Q: What does r2SCAN+rVV10 give for Sc3SnN2 (#194)?
A: The heat of formation is -1.7 eV per atom.

Q: What does RPBE give for sillenite Bi12TiO20?
A: The heat of formation is -1.2 eV per atom.